CuNbO₃ (C2/m, no. 12), Cu vacancy (VCu), 4g (0, 0.15, 0)
functional: r2SCAN with HSE06 band edges
remark: further charges may be stable
zero-phonon line for electron capture in charge state 0: 1.70 eV
reorganization energy for electron capture by the q = 0 defect: 0.36 eV
mean phonon energy E_ph for capture of an electron by the 0 charge state: 62 meV
lower bound on the electron–phonon coupling strength (Huang–Rhys S) for electron capture at defect charge 0: 5.8
configuration-coordinate crossing-point barrier for electron capture by the 0 charge state: 1.26 eV
PL band maximum ħω_max for radiative capture of a CBM electron in charge state 0: 1.34 eV

YBiSe₃ (P2₁/m, no. 11), vanadium on the Y site
functional: r2SCAN+rVV10 with HSE06 band edges
zero-phonon line for electron capture in charge state 0: 0.97 eV
reorganization energy for electron capture by the q = 0 defect: 0.31 eV
mean phonon energy E_ph for capture of an electron by the 0 charge state: 20 meV
lower bound on the electron–phonon coupling strength (Huang–Rhys S) for electron capture at defect charge 0: 15.9
configuration-coordinate crossing-point barrier for electron capture by the 0 charge state: 0.35 eV
PL band maximum ħω_max for radiative capture of a CBM electron in charge state 0: 0.66 eV